Calculated properties

DFT-PBEsol run on Sn3Ge3P2N6 [P-6] finished: volume of the unit cell (14 atoms) = 243.8 Å³
DFT-r2SCAN run on CaMg6Y [P-6m2] finished: volume of the unit cell = 207.3 Å³, number of formula units Z = 1, volume per atom = 25.91 Å³
PET-OMAD-S (machine-learned potential) run on Au2In2Sn [P-3m1] finished: volume of the unit cell (5 atoms) = 115.9 Å³, volume per atom = 23.18 Å³
DFT-r2SCAN run on CsBe₄P₃ [P4/mmm] finished: volume of the unit cell = 136.8 Å³, number of formula units Z = 1